Ru-Pt compound Ru₅Pt₃ (space group P6̄m2) by PBEsol+DMFT => electronic specific heat coefficient 23.696 mJ/(mol K²)
lanthanum cobalt nickel phosphide (LaCoNiP₂) (space group I4̄m2), (100) facet, 5.7 Å thick film by PBEsol+DMFT => electronic specific heat coefficient 4.870 mJ/(mol K²)